Computed values

With DFT-PBEsol, we obtain for MoNiAl [P-6m2] a unit cell volume (Z = 1) of 39.95 Å³.
Calculations on MnCo [Pm-3m] with MEAM (force field) yield a volume of the unit cell of 22.77 Å³, a number of atoms in the cell of 2 and a volume per atom of 11.38 Å³.
With DFT-r2SCAN, we obtain for CaTa4S8 [P63/mmc, #194] a unit-cell volume (Z = 2) of 551.7 Å³.
With DFT-HSE06, we obtain for WMnCrAl [F-43m] (remark: doubtful) a unit cell volume (Z = 4) of 240.5 Å³.
Calculations on Ga2AlAs3 [P3m1, #156] with DFT (LDA) yield a unit-cell volume of 265.0 Å³, a number of formula units Z of 2 and a volume per atom of 22.08 Å³.
Calculations on NiSi26C27 [F-43m, #216] with DFT-r2SCAN yield a volume of the unit cell (Z = 4) of 2238 Å³ and a volume per atom of 10.36 Å³.
Calculations on TaAu3 [Pmmn, #59] with DFT-HSE06 yield a conventional cell volume (Z = 2) of 137.3 Å³.
Calculations on Mg4LaAg [P4/mmm, #123] with AM05 yield a unit-cell volume (6 atoms) of 138.5 Å³ and a volume per atom of 23.08 Å³.